Computed values

orthorhombic Na3ErCl6 (space group Fddd) | r2SCAN+rVV10, harmonic, at constant volume | harmonic heat capacity at 298 K by r2SCAN: 237 J/(mol K)
hexagonal K6CaTeSe3 (space group P6_3mc), element: K | r2SCAN+rVV10, harmonic, at constant volume | harmonic heat capacity at 298 K by r2SCAN: 267 J/(mol K)